DFT-r2SCAN run on TaCr₃Ga₂C₂ (P3m1) finished: bare Drude plasma energy = 2.61 eV, minimum Drude plasma frequency over polarization directions = 1.02 eV, lowest plasmon energy = 19.36 eV, solar-weighted absorptance of an optically thick sample = 46 %, visible transmittance T_vis at a film thickness of 10 nm = 21 %, hyperbolic bandwidth = 0.00 eV
DFT-r2SCAN run on RhAs₂ (Pnnm) finished: bare Drude plasma energy = 3.43 eV, minimum Drude plasma frequency over polarization directions = 2.89 eV, lowest plasmon energy = 0.93 eV, threshold photon energy ħω_ib for interband absorption = 1.02 eV, width of the transparency window above the plasmon = 0.09 eV, solar-weighted absorptance of an optically thick sample = 56 %